formula & space group & method & result \\
\hline
orthorhombic Sc3RuGa2AlZn2 & Amm2 & r2SCAN & conventional cell volume 313.1 Å³; number of formula units Z 2 \\
monoclinic Hf4Zn2Cd5 & P2/m & r2SCAN & volume of the unit cell 218.2 Å³; number of formula units Z 1 \\
tetragonal BaRu2B2 & I4/mmm & r2SCAN & volume of the conventional unit cell 180.8 Å³; number of atoms in the cell 10; volume per atom 18.08 Å³ \\
ZnAl2GeO6 & R3 & sX-LDA & unit cell volume (hexagonal axes, Z = 3) 258.1 Å³ \\
hexagonal CuRhO2 & P6_3/mmc & r2SCAN & volume of the conventional unit cell (8 atoms) 93.52 Å³ \\
ScInN2 & R-3m & r2SCAN & unit cell volume (hexagonal axes) 143.9 Å³; number of formula units Z 3 \\
rhombohedral Ac2ZrP2N6 & R-3m & r2SCAN & volume of the conventional unit cell (hexagonal axes) 466.6 Å³; number of atoms in the cell 33 \\
orthorhombic AgInS2 & Pmn2_1 & PBEsol & unit cell volume 192.9 Å³; number of formula units Z 2; volume per atom 24.11 Å³ \\
rhombohedral Ga4LuIn3O12 & R3 & PBEsol & conventional cell volume (hexagonal axes, Z = 3) 697.2 Å³ \\
tetragonal TaNb7 & I4/mmm & PET-MAD-S 1.6 (machine-learned potential) & cell volume V 291.7 Å³; number of formula units Z 2 \\
tetragonal Cu16Cd7ZnO32 & I-4 & PBEsol & unit cell volume 1172 Å³; number of atoms in the cell 112; volume per atom 10.46 Å³ \\
hexagonal Cs3BS3 & P6_3/m & LDA & conventional cell volume (Z = 2) 652.1 Å³ \\